vdW-DF-C09 predicts that Al$_3$B$_3$N$_4$Sb$_2$ (Cm, monoclinic) has a volume of the unit cell (Z = 2) of 334.4 Å³.

LDA predicts that HgCd$_2$MgTe$_4$ (P3m1, trigonal) has a unit cell volume of 261.4 Å³ and a number of atoms in the cell of 8.

HSEsol predicts that PtSb$_2$Se$_5$ (R$\bar{3}$m, rhombohedral) has a conventional cell volume (hexagonal axes, Z = 3) of 591.8 Å³.

r2SCAN gives SnInBa (P3m1, trigonal) a conventional cell volume of 106.8 Å³, a number of atoms in the cell of 3 and a volume per atom of 35.60 Å³.

PET-MAD-S 1.6 (machine-learned potential) predicts that In2AlP3 (P3m1) has a volume of the conventional unit cell of 287.0 Å³ and a number of formula units Z of 2.

r2SCAN gives AlNd₃LaLiO₈ (No. 38) a unit cell volume (Z = 2) of 347.8 Å³ and a volume per atom of 12.42 Å³.

r2SCAN predicts that SnSrS$_2$F (P4/nmm, tetragonal) has a unit cell volume (10 atoms) of 213.8 Å³ and a volume per atom of 21.38 Å³.

PET-MAD-S 1.6 (machine-learned potential) predicts that Sn$_2$Au$_2$Ca (C2/m, monoclinic) has a cell volume V (Z = 2) of 245.0 Å³.

HSE06 gives PtGe (P2$_1$3, cubic) a volume of the unit cell of 129.7 Å³ and a number of formula units Z of 4.

MACE-MPA-0 (machine-learned potential) predicts that AlPtMn$_6$ (Pm$\bar{3}$, cubic) has a unit cell volume (8 atoms) of 101.0 Å³.

r2SCAN predicts that TiScNa$_2$Se$_4$ (P2/m, monoclinic) has a volume of the unit cell (8 atoms) of 176.9 Å³.

GFN1-xTB (tight binding) gives Sn$_2$Si$_3$Ge$_5$ (Imm2, orthorhombic) a unit cell volume of 494.5 Å³, a number of atoms in the cell of 20 and a volume per atom of 24.72 Å³.